Computed values

HSEsol gives CsCuS4TiZn in #3 a theoretical band gap of 2.95 eV.
r2SCAN+rVV10 predicts that Ba5Sb4 in #64 has a hole effective mass along [001] of 0.38 m_0, a m*h,b of 0.61 m_0 and a hole eff. mass (a direction) of 3.7 m_0.
PET-MAD-S 1.6 (machine-learned potential) predicts that ScHf2In3 in Cmmm has a mean atomic volume of 21.5 Å³ per atom.
r²SCAN predicts that C3S3Ti2Zr4 in #15 has a zirconium 4d occupation number per atom of 2.9, a titanium 3d occupation number per atom of 2.8, a band center ε_3d − EF of occupied Ti states of -2.93 eV, a carbon 2p occupation number per atom of 3.3, a band center ε_2p − EF of occupied C states of -3.56 eV and a sulfur 3p occupation number per atom of 4.6.
r²SCAN gives MgO3Zn2 in #71 a net magnetic moment μ of 0.00 μB per atom.
r²SCAN predicts that wurtzite-stannite Cu2MnSe4Si has a net magnetic moment μ of 0.00 μB per atom.
r²SCAN gives Lu6InPbC2 in P4/mmm (1 + 1 superlattice) a crystal density of 10.73 g/cc, a mean NN distance of 2.573 Å, an a of 4.762 Å, a unit-cell edge length c of 9.524 Å, a Pb–neighbour distance averaged over the 12 closest atoms of 3.389 Å and an In–neighbour distance averaged over the 12 closest atoms of 3.346 Å.
r2SCAN+rVV10 gives Cl5CsLiPu in #15 a me* of 16.00 m_0.